Computed values

Crystal	Space group	Case	Theory	Remark	Result
AuO	C2/c, #15	mobile electrons	HSE06+SOC	-	Seebeck coefficient at 900 K and a carrier concentration of 1e+18 cm⁻³ 20 μV/K; Seebeck coefficient at 900 K and a carrier concentration of 1e+19 cm⁻³ 15 μV/K; Seebeck coefficient at 900 K and a carrier concentration of 1e+20 cm⁻³ -30 μV/K; Seebeck coefficient at 900 K and a carrier concentration of 1e+21 cm⁻³ -112 μV/K
Mo2CaO4	Pmmn, #59	-	r2SCAN+U	-	specific heat cv at 298 K 0.462 J g⁻¹ K⁻¹
SnInRhRu	Pmmm, #47	-	r²SCAN	-	Ru 4d contribution to N(EF) in states per eV per Ru atom 0.62; Rh 4d contribution to N(EF) in states per eV per Rh atom 0.47; In 5s contribution to N(EF) in states per eV per In atom 0.056; In 5p contribution to N(EF) in states per eV per In atom 0.11; Sn 5s contribution to N(EF) in states per eV per Sn atom 0.097; Sn 5p contribution to N(EF) in states per eV per Sn atom 0.15
Mn3Nb2Ti	P4/mmm, #123	-	r²SCAN	metallic, and in good metals electrons carry most of the heat	ratio of bulk modulus to shear modulus 2.29; P-wave velocity VP 6.31 km s⁻¹; sound velocity vT (shear mode) 3.32 km s⁻¹; mean acoustic wave velocity 3.71 km s⁻¹; Debye temp. 460 K; glass limit of κ_lat 1.2 W m⁻¹ K⁻¹
InBiBa2Se5	Cmc2_1, #36	vacant indium site (Va_{In}), in the growth limit that most favours this defect	r2SCAN+rVV10 with HSE06 band edges	further charges may be stable	energy of formation for net charge -3 with the electron chemical potential at the VBM 4.29 eV
EuAuCd	Pnma	-	r²SCAN	-	Eu 5d contribution to N(EF) in states per eV per Eu atom 0.74; Eu 4f contribution to N(EF) in states per eV per Eu atom 0.57; Au 5d contribution to N(EF) in states per eV per Au atom 0.052; Cd 4d contribution to N(EF) in states per eV per Cd atom 0.006
hafnon (HfSiO4)	-	-	r²SCAN	-	highest principal lattice thermal conductivity (LTC) at room temperature from an r2SCAN phonon BTE calculation 22.20 W m⁻¹ K⁻¹
AlMn2W	P4/mmm, #123	-	GGA-PBEsol	-	volume per atom 13 Å3/atom
ordered CdTe0.5Se0.5	P-4m2, #115	temperature: 300, bands: hse06, carriers: electrons, doping: 19	phonons at Γ and the response to a field (r2SCAN+rVV10)	-	AMSET input static dielectric constant ε0 10.4; polar phonon effective energy ħω_eff 23 meV
CdCu2SiSe4	Ama2, #40	-	HSE	-	calculated electronic band gap 0.0 eV
Zn2Ge2AsP3	C2	-	r2SCAN+SOC	-	intrinsic σ/τ at 900 K 0.0037 ×10¹⁸ per Ω m s
ScTe	P6_3/mmc, #194	-	r²SCAN	-	calculated electronic band gap 0.0 eV
ZnSiN2	R3m, #160	-	GGA-PBEsol	doubtful	static dielectric constant 11
MgScB4	P6/mmm, #191	-	r²SCAN	-	formation enthalpy -0.5 eV per atom
La2Cs2S3	P-3m1, #164	(0001) surface plane	r2SCAN+rVV10	-	WF 2.6 eV
Ni3CuAl2	P4/mmm	(110) surface, 6.1 Å film	HISS	-	WF 5.0 eV
In2Ba2O5	P4/mmm, #123	-	r²SCAN	without LO-TO splitting	top zone-centre optical mode 712 cm-1
Ba6SbP2Cl3	C2/m, #12	-	r2SCAN+rVV10	-	calculated smallest direct gap 0.87 eV; calculated band gap with SOC 0.81 eV
ordered Sn2Se1.5S1.5	P2/m, #10	-	rVV10	-	calculated density 5.243 g/cm3; ⟨dNN⟩ 2.751 Å; length of lattice vector a 6.962 Å; b-axis length 4.030 Å; lattice constant c 9.390 Å; interaxial angle β in the conventional cell 103.8 degrees
La2AgAu	Pm	-	r²SCAN	-	volume per atom 28 Å3/atom
Sn2SrP2	P-3m1, #164	-	HSE	-	calculated electronic band gap 0.1 eV
WTa3O6	R3, #146	hafnium on the tantalum site (Hf_{Ta}) (site 3 of 3), sublattice concentration 1/12	mBEEF	doubtful: it includes the strain energy of another functional's geometry	ΔE_sub -2.8 eV
Ga3Os	P4_2/mnm, #136	-	r²SCAN	-	splitting of the top two valence bands 0.00 eV
ZnAg6F12	R-3, #148	-	r²SCAN	-	ρλ along the worst axis 113 ×10⁻¹⁶ Ω m²; transport spin polarisation -100 %